Computed values

With r2SCAN, we obtain for tetragonal AuAgK2F6 [I4/mmm, no. 139] an effective mass of electrons of 0.62 m0.
With r2SCAN+rVV10, we obtain for cubic HfOS (hafnium oxysulfide) [P2_13, no. 198] a shear modulus of 66 GPa and a Young's modulus E of 173 GPa.